{"compound": "Ni₃Fe₄(PO₄)₆(01-1) surface", "space_group": "P-1", "system": "terminated by O (out of NiO₂), with NiO (out of NiO₂) and PO₂ beneath", "method": "r2SCAN+U", "out-of-plane displacement of outer oxygen atoms (positive away from the slab centre) [Å]": -0.06}